## CaMg(SO4)2 (space group P-3m1)
r2SCAN shifted to the HSE06 gap results
refractive index at 589 nm (E ⊥ c): 1.60
refractive index along the c axis at 589 nm: 1.61

## SrAcAl$_{3}$O$_{7}$ (space group Cmm2)
r2SCAN shifted to the HSE06 gap results
n$_{a}$(589 nm): 1.73
index of refraction for b-polarized light (589 nm): 1.74
refractive index along the c axis at 589 nm: 1.73

## Y₃MnInS₇ (yttrium manganese indium sulfide) (space group P6₃)
r2SCAN shifted to the HSE06 gap results
refractive index at 589 nm (E ⊥ c): 2.60
refractive index along the c axis at 589 nm: 2.69

## Cs$_{2}$As$_{2}$OF$_{10}$ (space group P2$_{1}$/m)
r2SCAN shifted to the HSE06 gap results
index of refraction for b-polarized light (589 nm): 1.45
refractive index at 589 nm for light polarized at 3° to a: 1.45
refractive index approximately perpendicular to (001) at a wavelength of 589 nm: 1.46

## SmYGeBr$_{2}$ (space group P3m1)
r2SCAN+rVV10 shifted to the HSE06 gap results
refractive index at 589 nm (E ⊥ c): 1.98
refractive index along the c axis at 589 nm: 3.19

## Bi$_{2}$CdHfO$_{6}$ (space group R3)
r2SCAN shifted to the HSE06 gap + spin-orbit coupling results
refractive index at 589 nm (E ⊥ c): 2.44
refractive index along the c axis at 589 nm: 2.34

## CeGaSe$_{2}$ (space group P2$_{1}$/m)
r2SCAN shifted to the HSE06 gap results
principal refractive index at 589 nm (axis inclined 8° to c): 3.13
index of refraction at 589 nm approximately perpendicular to the bc-plane: 3.23
index of refraction for b-polarized light (589 nm): 3.45

## Re$_{3}$Se$_{4}$Cl (space group P-1)
r2SCAN+rVV10 shifted to the HSE06 gap results
principal refractive index at 589 nm (axis inclined 40° to c): 3.87
589 nm refractive index along an indicatrix axis inclined at 41° to b: 4.26
refractive index at 589 nm for light polarized at 40° to a: 4.56

## Ca$_{2}$Te$_{2}$O$_{7}$ (space group Cm)
r2SCAN shifted to the HSE06 gap results
principal refractive index at 589 nm (axis inclined 22° to c): 1.90
index of refraction for b-polarized light (589 nm): 1.92
refractive index at 589 nm for light polarized at 22° to a: 2.05

## C20H16Cu2N4O21V8 (space group P-1)
r2SCAN+rVV10 shifted to the HSE06 gap results
refractive index at 589 nm for light polarized at 27° to a: 1.89
principal refractive index at 589 nm (axis inclined 48° to c): 2.33
principal refractive index at 589 nm (axis inclined 53° to c): 2.79

## qtz-C$_{8}$H$_{4}$F$_{6}$N$_{4}$Zn
r2SCAN+rVV10 shifted to the HSE06 gap results
refractive index at 589 nm (E ⊥ c): 1.63
refractive index along the c axis at 589 nm: 1.62

## RuGa$_{2}$ (space group Fddd)
r2SCAN shifted to the HSE06 gap results
n$_{a}$(589 nm): 5.58
index of refraction for b-polarized light (589 nm): 4.79
refractive index along the c axis at 589 nm: 5.08

## CaYCuSe$_{2}$S (space group Cmcm)
r2SCAN shifted to the HSE06 gap results
n$_{a}$(589 nm): 2.83
index of refraction for b-polarized light (589 nm): 2.79
refractive index along the c axis at 589 nm: 2.79

## Y2ZnTiO6 (space group R3)
r2SCAN shifted to the HSE06 gap results
refractive index at 589 nm (E ⊥ c): 2.12
refractive index along the c axis at 589 nm: 2.05

## Li$_{2}$Ba$_{2}$Pb$_{7}$(P$_{4}$O$_{13}$)$_{2}$(P$_{2}$O$_{7}$)$_{2}$ (space group P-1)
r2SCAN shifted to the HSE06 gap results
principal refractive index at 589 nm (axis inclined 37° to c): 1.80
589 nm refractive index along an indicatrix axis inclined at 38° to b: 1.81
refractive index at 589 nm for light polarized at 49° to a: 1.82

## Na$_{4}$Ni$_{5}$(PO$_{4}$)$_{2}$(P$_{2}$O$_{7}$)$_{2}$ (space group P2$_{1}$/c)
r2SCAN+U shifted to the HSE06 gap results
index of refraction for b-polarized light (589 nm): 1.66
refractive index along the c axis at 589 nm: 1.66
index of refraction for 589 nm light polarized perpendicular to the bc-plane: 1.68

## PtPuBr$_{6}$ (space group C2/m)
r2SCAN+rVV10 shifted to the HSE06 gap results
principal refractive index at 589 nm (axis inclined 33° to c): 0.14
index of refraction for b-polarized light (589 nm): 2.26
refractive index at 589 nm for light polarized at 56° to a: 2.31

## ordered Mg$_{0.25}$Cd$_{0.75}$SeO$_{3}$ (space group P-1)
r2SCAN shifted to the HSE06 gap results
principal refractive index at 589 nm (axis inclined 40° to c): 1.84
refractive index at 589 nm for light polarized at 10° to a: 1.87
589 nm refractive index along an indicatrix axis inclined at 24° to b: 1.91

## CsRbSiTeS$_{2}$ (space group C2/m)
r2SCAN+rVV10 shifted to the HSE06 gap results
index of refraction for b-polarized light (589 nm): 1.97
index of refraction for 589 nm light polarized perpendicular to the bc-plane: 2.09
refractive index along the c axis at 589 nm: 2.23

## C13H12Cl2N4OS (space group P-1)
r2SCAN+rVV10 shifted to the HSE06 gap results
principal refractive index at 589 nm (axis inclined 19° to c): 1.62
589 nm refractive index along an indicatrix axis inclined at 43° to b: 1.90
refractive index at 589 nm for light polarized at 43° to a: 2.03

## Rb$_{2}$Nd$_{2}$PaS$_{6}$ (space group C2/m)
r2SCAN+rVV10 shifted to the HSE06 gap results
refractive index approximately perpendicular to (001) at a wavelength of 589 nm: 2.04
refractive index at 589 nm for light polarized at 4° to a: 2.45
index of refraction for b-polarized light (589 nm): 2.64

## C$_{26}$H$_{26}$BrN$_{3}$O$_{3}$ (space group P1)
r2SCAN+rVV10 shifted to the HSE06 gap results
refractive index at 589 nm for light polarized at 49° to a: 1.58
principal refractive index at 589 nm (axis inclined 41° to c): 1.87
589 nm refractive index along an indicatrix axis inclined at 24° to b: 1.99

## C$_{26}$H$_{38}$N$_{4}$O$_{8}$P$_{2}$ (space group P-1)
r2SCAN+rVV10 shifted to the HSE06 gap results
refractive index at 589 nm for light polarized at 46° to a: 1.62
principal refractive index at 589 nm (axis inclined 40° to c): 1.82
589 nm refractive index along an indicatrix axis inclined at 21° to b: 2.01

## BaRh(BO3)2 (space group R-3)
r2SCAN shifted to the HSE06 gap results
refractive index at 589 nm (E ⊥ c): 2.40
refractive index along the c axis at 589 nm: 1.79

## C$_{19}$H$_{15}$N$_{2}$P (space group P-1)
r2SCAN+rVV10 shifted to the HSE06 gap results
refractive index at 589 nm for light polarized at 25° to a: 1.79
principal refractive index at 589 nm (axis inclined 46° to c): 1.93
589 nm refractive index along an indicatrix axis inclined at 49° to b: 1.99

## SrTiH$_{5}$ (space group Pnma)
r2SCAN shifted to the HSE06 gap results
n$_{a}$(589 nm): 4.91
index of refraction for b-polarized light (589 nm): 2.50
refractive index along the c axis at 589 nm: 2.41

## C$_{2}$H$_{4}$O (space group P2$_{1}$/c)
r2SCAN+rVV10 shifted to the HSE06 gap results
index of refraction for b-polarized light (589 nm): 1.52
refractive index approximately perpendicular to (001) at a wavelength of 589 nm: 1.54
refractive index at 589 nm for light polarized at 10° to a: 1.58

## BaPTe$_{3}$ (space group P2$_{1}$/c)
r2SCAN+rVV10 shifted to the HSE06 gap results
index of refraction for b-polarized light (589 nm): 3.49
refractive index at 589 nm for light polarized at 8° to a: 3.67
refractive index approximately perpendicular to (001) at a wavelength of 589 nm: 3.89

## K$_{2}$IrO$_{4}$ (space group C2/m)
r2SCAN shifted to the HSE06 gap results
refractive index at 589 nm for light polarized at 13° to a: 1.89
589 nm refractive index along an indicatrix axis inclined at 4° to b: 2.34
principal refractive index at 589 nm (axis inclined 15° to c): 2.67

## Li$_{4}$UO$_{5}$ (space group I4/m)
r2SCAN shifted to the HSE06 gap + spin-orbit coupling results
refractive index at 589 nm (E ⊥ c): 2.02
refractive index along the c axis at 589 nm: 1.93

## FrRb$_{2}$Ga$_{9}$ (space group I-4m2)
r2SCAN shifted to the HSE06 gap results
refractive index at 589 nm (E ⊥ c): 4.17
refractive index along the c axis at 589 nm: 5.49

## Rb$_{2}$ZrCl$_{8}$ (space group C2/m)
r2SCAN+rVV10 shifted to the HSE06 gap results
index of refraction for b-polarized light (589 nm): 1.68
refractive index at 589 nm for light polarized at 22° to a: 1.69
principal refractive index at 589 nm (axis inclined 45° to c): 2.01